r²SCAN run on Ag8Zn3Ga2 (C2/m) finished: field gradient Vzz (Ga) = 3.72 ×10²¹ V/m², field gradient's asymmetry (Ga) = 0.88, quadrupole coupling size (Ga) = 15.4 MHz, highest NQR line (Ga) = 8.62 MHz
r²SCAN run on Co2La8Sr (C2/m, monoclinic) finished: field gradient Vzz (Sr) = 6.93 ×10²¹ V/m², field gradient's asymmetry (Sr) = 0.09, quadrupole coupling size (Sr) = 51.1 MHz, highest NQR line (Sr) = 8.51 MHz, field gradient Vzz (Co) = 10.4 ×10²¹ V/m², field gradient's asymmetry (Co) = 0.01
r²SCAN run on Bi2RuZr3Sc3 (P-62m, hexagonal) finished: field gradient Vzz (Bi) = -2.05 ×10²¹ V/m², field gradient's asymmetry (Bi) = 0.00, quadrupole coupling size (Bi) = 20.9 MHz, highest NQR line (Bi) = 3.48 MHz
r2SCAN+rVV10 run on C12H10CuN2O8 (P-1, triclinic) finished: field gradient Vzz (Cu) = -11.7 ×10²¹ V/m², field gradient's asymmetry (Cu) = 0.32, quadrupole coupling size (Cu) = 62.5 MHz, highest NQR line (Cu) = 31.8 MHz